DFT results

Calculations on RuRh2Si4 in I41/a with r2SCAN yield a formation energy of -0.70 eV/atom.
Calculations on InGa2P2As in I-4m2 with PBEsol+D3 (remark: doubtful: it includes the strain energy of another functional's geometry) yield a formation energy of -0.29 eV/atom.
With PBE, we obtain for EuIn$_{2}$As$_{2}$ in P6$_{3}$/mmc, No. 194 a formation energy of -0.62 eV/atom.
Calculations on chalcopyrite AgFeSe$_{2}$ with HSEsol yield a formation energy of -0.36 eV/atom.